Formula, Space group, Case, Theory, Remark, Result
In₁₂Ir₄Ba, Im-3m, -, r²SCAN, -, formation energy -0.26 eV/atom
Mg₇SBr₁₂, R-3, -, r2SCAN + SOC, -, valence spin splitting 0.00 meV; valence spin splitting coefficient α 0.00 eV Å; conduction spin splitting 0.00 meV; conduction spin splitting coefficient α 0.00 eV Å
BaZrN2, P4/nmm, holes, HSE06 + SOC, -, Seebeck coefficient at 900 K (doping 1e+18 per cm³) 741 μV/K; Seebeck coefficient at 900 K (doping 1e+19 per cm³) 544 μV/K; Seebeck coefficient at 900 K (doping 1e+20 per cm³) 352 μV/K; Seebeck coefficient at 900 K (doping 1e+21 per cm³) 183 μV/K
Ni₄Nb₅P₄, I4/m, -, r²SCAN, -, unscreened plasma energy of free electrons 2.41 eV; least unscreened plasma energy over polarisations 2.31 eV; lowest plasmon 22.06 eV; sunlight absorbed by an opaque piece 44 %; daylight through a 10 nm film 21 %; width of hyperbolic range 0.00 eV
MgSeO₄ (magnesium selenate), Pnma, "Zn-on-Mg substitution, chemical potentials set by the host's decomposition products", r2SCAN with HSE06 band edges, -, formation energy with Fermi level in mid gap 0.27 eV
TaZr₂C₂, C2/c, -, r²SCAN, -, interband ε2 (0.5 eV) 43; interband ε2 (0.75 eV) 32; interband ε2 (1 eV) 23; interband ε2 (1.25 eV) 19; interband ε2 (1.5 eV) 17; interband ε2 (2 eV) 15
NbTi₂CN₂, I4mm, -, PET-OMat-S (machine-learned potential), -, volume 10.4 Å³/atom
Pd₅CuTi₂, I4/mmm, -3.6% (001) biaxial strain, r²SCAN, -, lowest optical phonon at the zone centre (negative if imaginary) 81.51 cm⁻¹
NpY₆O₁₂, R-3, -, r2SCAN+U, -, field gradient Vzz (Y) -11.1 ×10²¹ V/m²; field gradient's asymmetry (Y) 0.35
Rh₂BaSi₉, C2/c, "Al-on-Si substitution, 8f site at (0.13, 0.46, 0.39), most favorable growth conditions for the defect", r2SCAN with HSE06 band edges, -, formation energy with Fermi level in mid gap 0.73 eV
Zn₃Cu₁₃, P-6m2, "Ga-on-Zn substitution (site 1 of 2), substituted fraction x = 1/9", HSEsol, -, density of states within about 0.4 eV of the Fermi level 0.219 states/eV per atom
Rb₄HI₃, P2/c, -, r2SCAN+rVV10, -, nearest neighbours (Rb–H) 3.26 Å; nearest neighbours (Rb–I) 3.50 Å
AlGeTe, R-3m, n-type carriers, HSE06 + SOC, -, Seebeck coefficient at 900 K (doping 1e+18 per cm³) -602 μV/K; Seebeck coefficient at 900 K (doping 1e+19 per cm³) -409 μV/K; Seebeck coefficient at 900 K (doping 1e+20 per cm³) -237 μV/K; Seebeck coefficient at 900 K (doping 1e+21 per cm³) -106 μV/K
Al₂GaAs₃, P3m1, -, MACE-MPA-0 (machine-learned potential), -, volume 23.5 Å³/atom
Sc2RhGeSi, C2/m, -, r²SCAN, -, states at the Fermi level 0.48 per eV per atom
Ru₅W₂SiB₂, P4/mbm, -, r²SCAN, -, states at the Fermi level per eV per atom of its element (W 5d) 0.89; states at the Fermi level per eV per atom of its element (Ru 4d) 0.32; states at the Fermi level per eV per atom of its element (Si 3p) 0.027; states at the Fermi level per eV per atom of its element (B 2p) 0.045
ordered MgSnAs₀.₅P₁.₅, C2, -, r2SCAN+rVV10 and r2SCAN, -, largest longitudinal e 0.15 C/m²; largest longitudinal d 2.1 pC/N; largest shear d 3.8 pC/N; size of hydrostatic d 0.1 pC/N; largest longitudinal g 21.3 mV m/N; largest thickness coupling k2 0.2 %
GaPtGe, F-43m, -, GGA-PBEsol, -, resistivity at 300 K 13.9 μΩ cm
GaTiV2O6, R3, -, r2SCAN+U, -, Neel temperature 61 K; mean field temperature 124 K; Curie Weiss temperature 98 K; magnon bandwidth 59 meV; fastest magnon speed 1.5 km/s; slowest magnon speed 1.0 km/s
bixbyite diindium trioxide, Ia-3, complex formed by a C-on-O substitution and a C-on-O substitution, HSE06, C_O–C_O(+8) is lower with its parts further apart; C_O–C_O(+8) may not be converged; C_O(+6) may not be converged; a level of C_O–C_O may be missing, binding energy (positive if they attract) (Fermi level at the host's own trapped hole's level) -9.14 eV
CuK₂Rb₃AsP, R3m, -, HSE06, -, volume 32.4 Å³/atom
In₄AuBa₂Ge₃, P-4m2, -, r²SCAN, -, formation energy -0.45 eV/atom
Ca₃GeN₃, R-3, -, r2SCAN + SOC, "The undoped crystal's own electrons and holes change the coefficient by 10 μV/K or more up to 10¹⁸ per cm³ at 600 K and up to 10¹⁹ at 900 K, and the second set's often at heavier doping and lower temperature too. Those values, of which some even have their sign reversed, hang on the gap, and on giving electrons and holes the same relaxation time. r2SCAN usually makes a gap too narrow. HSE06 gives these bands a gap of 1.26 eV", undoped Seebeck coefficient (600 K) -198 μV/K; undoped Seebeck coefficient (900 K) -164 μV/K
GaSc₃S, Pnma, -, r²SCAN, -, plasma frequency 2.18 eV; rms Fermi velocity 2.68 ×10⁵ m/s; resistivity times mean free path 31.8 ×10⁻¹⁶ Ω m²; lowest plasma frequency 0.86 eV; highest plasma frequency 3.52 eV; resistivity times mean free path along best axis 13.0 ×10⁻¹⁶ Ω m²
Ag₂SiS₃, Cmc2₁, -, r2SCAN + SOC, -, undoped Seebeck coefficient (900 K) -587 μV/K
Zn₂PbMgTe₄, Amm2, constrained to the MgCdZn₂Te₄ lattice, HSE06, -, calculated band gap 0.84 eV
CaSrBaLi₄Si₂N₆, C2, -, HSE06, -, calculated band gap 3.10 eV
Sc5CS4, I4/m, -, r²SCAN, -, mean interband ε2 from 800 to 2500 nm 6.3
Ge₂TiSnO₆, Fm-3m, -, r²SCAN, -, formation energy -1.62 eV/atom
SnInMg₂Sr, I4mm, sheared by +3.6% between the [110] and [001] axes, GGA-PBEsol, -, lowest optical phonon at the zone centre (negative if imaginary) 69.39 cm⁻¹
SnBiKS₃, P2₁/m, -, r2SCAN+rVV10, -, volume 28.0 Å³/atom
ZrRuIr2, P4/mmm, -, r²SCAN, -, field gradient Vzz (Zr) -1.21 ×10²¹ V/m²; field gradient's asymmetry (Zr) 0.00; quadrupole coupling size (Zr) 5.13 MHz; highest NQR line (Zr) 1.54 MHz